Simulation summary

Within r2SCAN, gallium vanadate (GaVO₄) (I4̄) is found to have a highest phonon frequency of 1025 cm-1 and a highest longitudinal phonon frequency at gamma of 1010 cm-1.

Within HSE06, SrAuBi (P6̄m2) is found to have a theoretical band gap of 0.00 eV.

Within optB88-vdW, the (100) Ca₂BiF surface (P4/nmm) (film thickness 11.6 Å) is found to have a surface ionization energy of 2.71 eV.

InGaAsP (P-4m2) (-0.75% uniaxial strain along [001]) was studied in PBEsol, where its lowest optical phonon at the zone centre (negative if imaginary) equals 47.99 cm⁻¹.

Dy on Cu's site in BaCu2O2 (I41/amd) was studied in r²SCAN with HSE06 band edges (remark: further charges may be stable), where its zero phonon line (hole capture at charge +1) equals 1.69 eV, its relaxation energy (hole capture at charge +1) equals 0.39 eV, its mean phonon energy (hole capture at charge +1) equals 43 meV, its lower bound on the Huang Rhys factor (hole capture at charge +1) equals 8.9, its classical barrier to nonradiative capture (hole capture at charge +1) equals 1.10 eV and its emission peak if radiative (hole capture at charge +1) equals 1.30 eV.

CaZn₂(AsO₄)₂·4H₂O (Pc) was studied in r2SCAN, where its electrons per atom (filled shells, As 4p) equals 1.2, its band centre from the valence band top (filled shells, As 4p) equals -4.31 eV, its electrons per atom (filled shells, O 2p) equals 5.1 and its band centre from the valence band top (filled shells, O 2p) equals -2.49 eV.

Within r2SCAN, Ag₃Cd₂RuO₆ (C2/m) is found to have a Curie Weiss temperature of -173 K.

the (211) CaLa₂Se₄ surface (I4̄2d) was studied in r2SCAN, where its surface energy equals 0.63 J/m².

TiW2Mn (F-43m) was studied in r2SCAN, where its magnetic moment equals 0.00 μB per atom.

Within r2SCAN, gallium-site zinc in InGa₄P₅ (I4̄) (1/12 substitution) is found to have a theoretical widest gap near the Fermi level of 1.845 eV and a theoretical gap between filled and empty levels of 0.000 eV.

The complex formed by a missing oxygen atom and a missing oxygen atom in IGZO (InGaZnO₄) (P2/m) (ordered alloy phase) was studied in PBE0 (remark: v_O–v_O(+4) may not be converged), where its transition level above valence band (+4/+2) equals 2.21 eV.

Sc₇In₃ (Immm) was studied in r2SCAN, where its resistivity times mean free path along worst axis equals 47.0 ×10⁻¹⁶ Ω m² and its spin polarisation of current equals 22 %.

Oxygen-site fluorine in SrCuSbOSe₂ (P2₁/m) (growth conditions most conducive to defect formation) was studied in r²SCAN with HSE06 band edges, where its formation energy with Fermi level at valence band top (charge 0) equals 1.40 eV and its formation energy with Fermi level at valence band top (charge -1) equals 2.89 eV.

Ti₃Mo₂Zr₃C₈ (P3m1) was studied in r2SCAN, where its lowest optical phonon at the zone centre (negative if imaginary) equals 37.35 cm⁻¹.

Within r2SCAN, a random alloy of Fe₂Mn₀.₅V₀.₅Al (I4mm) is found to have a volume of 12.2 Å³ per atom.

Ca₂RhNbO₆ (P2₁/c) was studied in r2SCAN, where its shear modulus equals 88.1 GPa, its Young's modulus equals 228 GPa, its Poisson ratio equals 0.30, its density equals 5.28 g/cm³, its hydrostatic bulk modulus equals 185 GPa and its universal anisotropy index equals 0.61.

A missing tellurium atom in Cu₂CdGeTe₂Se₂ (C2) (growth conditions most conducive to defect formation) was studied in r²SCAN+rVV10 with HSE06 band edges (remark: further charges may be stable), where its formation energy with Fermi level in mid gap equals 1.74 eV.

Within LDA, YAu2In (I4/mmm) is found to have a density of states within about 0.4 eV of the Fermi level of 0.408 states/eV per atom.

TiTa2Te4Se2 (P3m1) was studied in r²SCAN+rVV10, where its net spin moment (with spin-orbit coupling) equals 0.06 μB per formula unit.

BaSrAmSbO₆ (P1̄) was studied in r2SCAN, where its magnetic moment equals 0.60 μB per atom.

C₁₆H₂₀CoN₁₄S₂ (P1̄) was studied in r²SCAN+rVV10, where its field gradient Vzz (Co) equals 11.3 ×10²¹ V/m², its field gradient's asymmetry (Co) equals 0.32, its quadrupole coupling size (Co) equals 115 MHz, its highest NQR line (Co) equals 24.4 MHz, its field gradient Vzz (S) equals 20.7 ×10²¹ V/m² and its field gradient's asymmetry (S) equals 0.07.

Within r2SCAN, pseudowollastonite (calcium metasilicate) (C2/c) is found to have a vibrational free energy (50 K) of 83 meV/atom, a vibrational free energy (100 K) of 82 meV/atom, a vibrational free energy (200 K) of 74 meV/atom, a vibrational free energy (298 K) of 59 meV/atom, a vibrational free energy (600 K) of -20 meV/atom and a vibrational free energy (1000 K) of -176 meV/atom.

Within HSE06, VRuIrGa (F4̄3m) (under an applied pressure of 1.5 GPa) is found to have a density of states within about 0.2 eV of the Fermi level of 0.512 states/eV per atom, a spin polarisation near the Fermi level of 96.00 % and a largest spin moment on one atom of 1.199 μB.

Tl₃U₃VS₈ (R3̄m) was studied in r²SCAN+rVV10, where its site moments (U) equals 2.17 μB and its site moments (V) equals 2.30 μB.